Computed values

Pd2PtIn3 (P-3m1) by BEEF-vdW => unit cell volume 111.6 Å³, number of atoms in the cell 6
tetragonal Ag2CdSiTe4 (I-42m) by DFT (PBEsol) => unit cell volume (16 atoms) 488.3 Å³
tetragonal ZrLiPb2 (P4/nmm) by vdW-DF-cx => unit cell volume (8 atoms) 181.0 Å³
Fe3N (P6322) by DFT (PBEsol) => unit cell volume (8 atoms) 76.86 Å³